Q: What does r²SCAN+rVV10 give for Li5Ga11Sb6SiSe9S3 (space group #1)?
A: The cell volume V (Z = 1) is 877.8 Å³ and the volume per atom is 25.08 Å³.